r2SCAN run on LaZrAsO (P4/nmm, no. 129) (remark: metallic, and in good metals electrons carry most of the heat) finished: B/G ratio = 2.16, vl = 4.52 km/s, transverse wave speed cT = 2.42 km/s, average acoustic velocity = 2.70 km/s, Debye temperature θD = 290 K, theoretical minimum κL = 0.68 W/m-K
r2SCAN run on C1b MnAuSb finished: bulk modulus B0 = 87 GPa
r²SCAN+rVV10 run on RaNbO2N (P4/mmm, no. 123) finished: shear modulus = 125 GPa, modulus of elasticity = 309 GPa
r2SCAN run on Pb4O(BO3)(PO4) (P2_1/c, no. 14) finished: average QTAIM charge of Pb = 1.41 e, average QTAIM charge of B = 2.40 e, average QTAIM charge of P = 3.84 e, average QTAIM charge of O = -1.49 e
r2SCAN run on stumpflite (PtSb), neutral platinum vacancy, Pt-rich conditions finished: formation energy before relaxation = 0.93 eV, ΔM_tot = 0.0 Bohr magnetons
PBEsol run on HgZn4Te5 (P3m1, no. 156) finished: lowest zone-centre optic mode frequency (negative when imaginary) = 14.22 cm⁻¹
r²SCAN+rVV10 run on Tl2MnHf2Se6 (C2/m, no. 12) finished: theoretical lowest direct bandgap = 1.21 eV, theoretical energy gap including spin-orbit interaction = 1.08 eV
r2SCAN run on Y2RuRhGa (Imm2, no. 44) finished: principal component of the electric field gradient at the yttrium site = -6.52 ×10²¹ V/m², ηQ(Y) = 0.50, principal component of the electric field gradient at the ruthenium site = -14.2 ×10²¹ V/m², ηQ(Ru) = 0.50, abs(CQ) for Ru = 158 MHz, highest pure quadrupole resonance frequency of ruthenium = 45.3 MHz